r2SCAN predicts that orthorhombic Al2MnTi8 in No. 71 (remark: metallic, and in good metals electrons carry most of the heat) has a B/G ratio of 1.73, a longitudinal wave velocity of 6.61 km/s, a transverse sound velocity of 3.77 km/s, an average sound speed v_avg of 4.19 km/s, a Debye characteristic temperature of 491 K and an amorphous limit of the lattice thermal conductivity of 1.2 W/(m·K).
r2SCAN gives tetragonal In2TiSc in No. 123 (remark: metallic, and in good metals electrons carry most of the heat) a B/G ratio of 1.46, a longitudinal wave velocity of 4.95 km/s, a transverse sound velocity of 2.96 km/s, an average sound speed v_avg of 3.28 km/s, a Debye characteristic temperature of 355 K and an amorphous limit of the lattice thermal conductivity of 0.80 W/(m·K).